First-principles data

GGA-PBEsol run on NiSr2O3Br (P4/nmm, #129) finished: unit cell volume = 226.4 Å³, number of atoms in the cell = 14, volume per atom = 16.17 Å³
HSE run on In3Y4Fe2 (P2/m) (remark: doubtful) finished: unit cell volume (9 atoms) = 218.1 Å³, volume per atom = 24.23 Å³
GFN1-xTB (tight binding) run on Al4P3As (R3m, #160) finished: unit cell volume (hexagonal axes) = 1030 Å³, number of formula units Z = 6, volume per atom = 21.46 Å³
r²SCAN run on GaCo3La2 (R-3m, #166) finished: unit cell volume (hexagonal axes, Z = 3) = 330.3 Å³